{"compound": "amorphous Si29Te39S32", "method": "r2SCAN+rVV10", "remark": "a learned potential made the glass", "phonon contribution to the entropy at 300 K [k_B per atom]": 4.22, "phonon zero-point energy [meV atom⁻¹]": 40.9}
{"compound": "amorphous As27Ge21Si18Se34", "method": "r2SCAN+rVV10", "remark": "a learned potential made the glass", "phonon contribution to the entropy at 300 K [k_B per atom]": 4.23, "phonon zero-point energy [meV atom⁻¹]": 34.2}
{"compound": "a-In₁₀Ge₂₃As₃₅Se₃₂", "method": "r2SCAN+rVV10", "remark": "a learned potential made the glass", "phonon contribution to the entropy at 300 K [k_B per atom]": 4.74, "phonon zero-point energy [meV atom⁻¹]": 27.1}
{"compound": "a-Si₆₅N₃₅ (at.%, ρ = 2.564 g/cm³)", "method": "r2SCAN+rVV10", "remark": "a learned potential made the glass", "phonon contribution to the entropy at 300 K [k_B per atom]": 1.72, "phonon zero-point energy [meV atom⁻¹]": 87.6}
{"compound": "a-Si₀.₄Al₀.₃₈B₀.₂₂O₁.₃N₀.₂₆₆", "method": "r2SCAN+rVV10", "remark": "a learned potential made the glass", "phonon contribution to the entropy at 300 K [k_B per atom]": 1.56, "phonon zero-point energy [meV atom⁻¹]": 106}
{"compound": "a-(ZnO)₀.₆₇₄(MgO)₀.₂₁₈(Ga₂O₃)₀.₀₃₆(WO₃)₀.₀₇₃", "method": "r2SCAN+rVV10", "remark": "a learned potential made the glass", "phonon contribution to the entropy at 300 K [k_B per atom]": 2.60, "phonon zero-point energy [meV atom⁻¹]": 63.5}
{"compound": "Zr₅₆Ir₁₄Si₅P₂₅ metallic glass", "method": "DFT-r2SCAN", "remark": "a learned potential made the glass", "phonon contribution to the entropy at 300 K [k_B per atom]": 3.90, "phonon zero-point energy [meV atom⁻¹]": 34.8}
{"compound": "amorphous Ga28Ge28Se44", "method": "r2SCAN+rVV10", "remark": "a learned potential made the glass", "phonon contribution to the entropy at 300 K [k_B per atom]": 4.52, "phonon zero-point energy [meV atom⁻¹]": 28.4}
{"compound": "amorphous Al45Si30Y25 oxynitride with 12% N", "method": "r2SCAN+rVV10", "remark": "a learned potential made the glass", "phonon contribution to the entropy at 300 K [k_B per atom]": 1.82, "phonon zero-point energy [meV atom⁻¹]": 88.6}
{"compound": "a-Ge₇Te₃₈Se₅₅", "method": "r2SCAN+rVV10", "remark": "a learned potential made the glass", "phonon contribution to the entropy at 300 K [k_B per atom]": 5.58, "phonon zero-point energy [meV atom⁻¹]": 21.7}
{"compound": "a-Ge₄₄As₂₆Te₁₀Se₂₀", "method": "r2SCAN+rVV10", "remark": "a learned potential made the glass", "phonon contribution to the entropy at 300 K [k_B per atom]": 4.71, "phonon zero-point energy [meV atom⁻¹]": 27.2}
{"compound": "a-(SnO₂)₀.₇₄(ZnO)₀.₁₇(GeO₂)₀.₀₉", "method": "r2SCAN+rVV10", "remark": "a learned potential made the glass", "phonon contribution to the entropy at 300 K [k_B per atom]": 2.41, "phonon zero-point energy [meV atom⁻¹]": 68.5}
{"compound": "a-La₀.₇₇Lu₀.₂₃O₁.₂₀₆N₀.₁₉₆", "method": "r2SCAN+rVV10", "remark": "a learned potential made the glass", "phonon contribution to the entropy at 300 K [k_B per atom]": 3.27, "phonon zero-point energy [meV atom⁻¹]": 48.1}
{"compound": "amorphous Ge18Te66Se16", "method": "r2SCAN+rVV10", "remark": "a learned potential made the glass", "phonon contribution to the entropy at 300 K [k_B per atom]": 5.74, "phonon zero-point energy [meV atom⁻¹]": 20.4}
{"compound": "a-(In₂O₃)₀.₅₂₇(SnO₂)₀.₃₂₁(ZnO)₀.₁₅₃", "method": "r2SCAN+rVV10", "remark": "a learned potential made the glass", "phonon contribution to the entropy at 300 K [k_B per atom]": 2.67, "phonon zero-point energy [meV atom⁻¹]": 61.6}
{"compound": "a-Ge₈As₃₉Te₅₃", "method": "r2SCAN+rVV10", "remark": "a learned potential made the glass", "phonon contribution to the entropy at 300 K [k_B per atom]": 5.48, "phonon zero-point energy [meV atom⁻¹]": 21.9}
{"compound": "a-(SnO₂)₀.₇₄(Ga₂O₃)₀.₁₀₅(ZnO)₀.₁₅₅", "method": "r2SCAN+rVV10", "remark": "a learned potential made the glass", "phonon contribution to the entropy at 300 K [k_B per atom]": 2.38, "phonon zero-point energy [meV atom⁻¹]": 68.2}
{"compound": "a-(Al₂O₃)₀.₂₅₂(Nb₂O₅)₀.₀₇₃(TeO₂)₀.₆₇₅", "method": "r2SCAN+rVV10", "remark": "a learned potential made the glass", "phonon contribution to the entropy at 300 K [k_B per atom]": 2.37, "phonon zero-point energy [meV atom⁻¹]": 73.2}
{"compound": "a-(Nb₂O₅)₀.₄₀₈(SiO₂)₀.₅₉₂", "method": "r2SCAN+rVV10", "remark": "a learned potential made the glass; the cells have voids", "phonon contribution to the entropy at 300 K [k_B per atom]": 2.12, "phonon zero-point energy [meV atom⁻¹]": 84.6}
{"compound": "amorphous Al59Y29Hf12 oxide", "method": "r2SCAN+rVV10", "remark": "a learned potential made the glass", "phonon contribution to the entropy at 300 K [k_B per atom]": 2.00, "phonon zero-point energy [meV atom⁻¹]": 78.9}
{"compound": "W₇₀Si₃₀ metallic glass (at.%)", "method": "DFT-r2SCAN", "remark": "a learned potential made the glass", "phonon contribution to the entropy at 300 K [k_B per atom]": 3.86, "phonon zero-point energy [meV atom⁻¹]": 36.9}
{"compound": "Zr₇₆Ni₂₄ metallic glass", "method": "DFT-r2SCAN", "remark": "a learned potential made the glass", "phonon contribution to the entropy at 300 K [k_B per atom]": 4.67, "phonon zero-point energy [meV atom⁻¹]": 25.0}
{"compound": "a-(Y₂O₃)₀.₈₁₈(HfO₂)₀.₁₈₂", "method": "r2SCAN+rVV10", "remark": "a learned potential made the glass", "phonon contribution to the entropy at 300 K [k_B per atom]": 2.59, "phonon zero-point energy [meV atom⁻¹]": 59.2}
{"compound": "amorphous Hf80Y11Ti9 oxide", "method": "r2SCAN+rVV10", "remark": "a learned potential made the glass", "phonon contribution to the entropy at 300 K [k_B per atom]": 2.44, "phonon zero-point energy [meV atom⁻¹]": 67.5}
{"compound": "a-(HfO₂)₀.₆₃(La₂O₃)₀.₂₆₇(Ta₂O₅)₀.₁₀₃", "method": "r2SCAN+rVV10", "remark": "a learned potential made the glass", "phonon contribution to the entropy at 300 K [k_B per atom]": 2.72, "phonon zero-point energy [meV atom⁻¹]": 61.8}
{"compound": "a-Hf₀.₈₈Si₀.₁₂O₀.₈N₀.₈", "method": "r2SCAN+rVV10", "remark": "a learned potential made the glass", "phonon contribution to the entropy at 300 K [k_B per atom]": 2.38, "phonon zero-point energy [meV atom⁻¹]": 72.3}
{"compound": "Co₇₉Si₅B₁₆ metallic glass", "method": "DFT-r2SCAN", "remark": "a learned potential made the glass", "phonon contribution to the entropy at 300 K [k_B per atom]": 3.12, "phonon zero-point energy [meV atom⁻¹]": 47.0}
{"compound": "amorphous Si75P25 oxide", "method": "r2SCAN+rVV10", "remark": "a learned potential made the glass", "phonon contribution to the entropy at 300 K [k_B per atom]": 1.73, "phonon zero-point energy [meV atom⁻¹]": 106}
{"compound": "a-(Bi₂O₃)₀.₃₃₃(ZrO₂)₀.₆₆₇", "method": "r2SCAN+rVV10", "remark": "a learned potential made the glass; the cells have voids", "phonon contribution to the entropy at 300 K [k_B per atom]": 2.87, "phonon zero-point energy [meV atom⁻¹]": 58.3}
{"compound": "Co₈₁Ta₁₉ metallic glass", "method": "DFT-r2SCAN", "remark": "a learned potential made the glass", "phonon contribution to the entropy at 300 K [k_B per atom]": 3.86, "phonon zero-point energy [meV atom⁻¹]": 33.5}
{"compound": "a-Ge₁₀Sb₂₁Te₅₉Se₁₀", "method": "r2SCAN+rVV10", "remark": "a learned potential made the glass", "phonon contribution to the entropy at 300 K [k_B per atom]": 5.88, "phonon zero-point energy [meV atom⁻¹]": 18.6}
{"compound": "a-(ZrO₂)₀.₆₆₇(Nb₂O₅)₀.₂(La₂O₃)₀.₁₃₃", "method": "r2SCAN+rVV10", "remark": "a learned potential made the glass", "phonon contribution to the entropy at 300 K [k_B per atom]": 2.43, "phonon zero-point energy [meV atom⁻¹]": 66.6}